- Ag4Al in I4/m: DFT (LDA) cell volume 158.4 Å³, number of formula units Z 2
- Sc3CNF2 in No. 11: r2SCAN+rVV10 unit-cell volume 174.9 Å³, number of atoms in the cell 14
- CsRb3Te2 in No. 115: DFT-r2SCAN unit cell volume 325.8 Å³, number of formula units Z 1
- Ag2CuAl in No. 25: DFT-PBEsol conventional cell volume 119.0 Å³, number of atoms in the cell 8, volume per atom 14.87 Å³
- SiC2 in Pna21: DFT-r2SCAN unit-cell volume 110.6 Å³, number of atoms in the cell 12
- NiCo2O3 in No. 164: r2SCAN+U cell volume 56.94 Å³, number of formula units Z 1
- Co3OsGa in No. 8: optPBE-vdW conventional cell volume (Z = 2) 120.1 Å³
- SnGe3Se3Te in No. 38: DFT-r2SCAN conventional cell volume 403.5 Å³, number of formula units Z 2
- Zn2GeSe4 in No. 111: r2SCAN+rVV10 unit cell volume 165.1 Å³, number of formula units Z 1
- Cd3PbSe4 in Pmmm: r2SCAN+SOC unit cell volume 196.2 Å³, number of formula units Z 1
- Hf5Ga2B3 in No. 166: DFT-r2SCAN cell volume (hexagonal axes, 30 atoms) 502.1 Å³
- Sr2SnRuO6 in I4/m: DFT-PBEsol unit cell volume 252.8 Å³, number of atoms in the cell 20